Simulation summary

niobium monotelluride (space group No. 194) by PET-OMAD-S (machine-learned potential) → cell volume 83.88 Å³, number of formula units Z 2
Ir3Sn3B (space group No. 189) by DFT (r2SCAN) → cell volume (7 atoms) 120.3 Å³, volume per atom 17.19 Å³
Cs2Au2Sn (space group No. 141) by DFT (r2SCAN) → cell volume 765.0 Å³, number of atoms in the cell 20, volume per atom 38.25 Å³
aluminum (space group No. 166) by DFT (r2SCAN) → cell volume (hexagonal axes, 36 atoms) 840.0 Å³
TaNbWVS8 (space group No. 25) by rVV10 → cell volume 231.4 Å³, number of formula units Z 1, volume per atom 19.28 Å³
ZrTi2S6 (space group P-31m) by rev-vdW-DF2 → cell volume (9 atoms) 180.7 Å³
TiGeO4 (space group No. 216) by DFT (PBE) → cell volume (Z = 4) 561.7 Å³
titanium diselenide (space group No. 136) by PET-OMAD-S (machine-learned potential) → cell volume (Z = 2) 130.7 Å³
CoNi2GeAl2 (space group P4mm) by PET-OMat-S (machine-learned potential) → cell volume (6 atoms) 72.87 Å³, volume per atom 12.14 Å³
Zr2PtSb4 (space group P21/m) by r2SCAN+rVV10 → cell volume 329.1 Å³, number of formula units Z 2
GaN (space group P63/mmc) by DFT (LDA) → cell volume 37.57 Å³, number of atoms in the cell 4
Ta2MoSiN2 (space group No. 38) by PET-OMat-S (machine-learned potential) → cell volume 160.6 Å³, number of formula units Z 2
Ca2NiF6 (space group No. 147) by r2SCAN+U+rVV10 → cell volume 101.3 Å³, number of atoms in the cell 9
Si3GeO8 (space group C2) by DFT (r2SCAN) → cell volume (24 atoms) 344.7 Å³
BaCe(AsO4)2 (space group No. 147) by DFT (r2SCAN) → cell volume 202.6 Å³, number of atoms in the cell 12
LiScPtSn (space group F-43m) by MACE-MPA-0 (machine-learned potential) → cell volume 275.5 Å³, number of formula units Z 4, volume per atom 17.22 Å³
CaCu2SiSe4 (space group No. 121) by hybrid DFT (HSE06) → cell volume 376.0 Å³, number of formula units Z 2
cuprous ferrite (space group No. 29) by r2SCAN+U → cell volume (16 atoms) 228.2 Å³, volume per atom 14.26 Å³
TiPd4Cu3 (space group Im-3m) by DFT (r2SCAN) → cell volume 218.9 Å³, number of atoms in the cell 16, volume per atom 13.68 Å³
V6As5P (space group No. 189) by DFT (PBEsol) → cell volume (12 atoms) 173.4 Å³, volume per atom 14.45 Å³
Au2In (space group No. 194) by DFT (r2SCAN) → cell volume 114.5 Å³, number of formula units Z 2
SeO2 (space group P212121) by r2SCAN+rVV10 → cell volume 171.7 Å³, number of atoms in the cell 12
AlGeSe (space group No. 166) by PET-OMat-S+D3(BJ) (machine-learned potential) → cell volume (hexagonal axes) 432.8 Å³, number of formula units Z 6
Zn2MoO5 (space group Pna21) by DFT (r2SCAN) → cell volume 433.3 Å³, number of atoms in the cell 32